{"formula": "Cu1 Hf1 In1 Zr1", "sg": "P4mm, no. 99", "xc": "r²SCAN", "Hf-site Vzz [×10²¹ V/m²]": 9.63, "Hf quadrupolar asymmetry parameter ηQ": 0.00, "absolute value of the nuclear quadrupole coupling constant of hafnium [MHz]": 785, "highest nuclear quadrupole resonance frequency of hafnium [MHz]": 168, "Zr-site Vzz [×10²¹ V/m²]": 2.18, "Zr quadrupolar asymmetry parameter ηQ": 0.00}
{"formula": "Ba5 Gd8 O21 Zn4", "sg": "I4/m, no. 87", "xc": "r²SCAN", "Zn-site Vzz [×10²¹ V/m²]": 3.44, "Zn quadrupolar asymmetry parameter ηQ": 0.32, "absolute value of the nuclear quadrupole coupling constant of zinc [MHz]": 10.1, "highest nuclear quadrupole resonance frequency of zinc [MHz]": 2.98}